{"formula": "ZnIn2SiAs4", "sg": "I-42m, #121", "xc": "r²SCAN", "magnetization M [Bohr magnetons per atom]": 0.0}
{"formula": "CoAuTe4", "sg": "P2/m, #10", "xc": "r2SCAN+rVV10", "magnetization M [Bohr magnetons per atom]": 0.0}
{"formula": "Sr2ZrWO6", "sg": "P-1, #2", "xc": "r2SCAN+U", "magnetization M [Bohr magnetons per atom]": 0.0}
{"formula": "elpasolite cesium sodium iron chloride", "case": "applied [001]–[110] shear of +2.25%", "xc": "r²SCAN", "magnetization M [Bohr magnetons per atom]": 0.5}
{"formula": "KSrNpCl6", "sg": "P-31c", "xc": "r2SCAN+U", "magnetization M [Bohr magnetons per atom]": 0.4}
{"formula": "ThAsH", "sg": "P63/mmc", "xc": "r²SCAN", "magnetization M [Bohr magnetons per atom]": 0.0}
{"formula": "La3Co4Ge4", "sg": "I-43m, #217", "xc": "r²SCAN", "magnetization M [Bohr magnetons per atom]": 0.0}
{"formula": "MnNbF6", "sg": "P-1, #2", "xc": "r2SCAN+U", "magnetization M [Bohr magnetons per atom]": 0.0}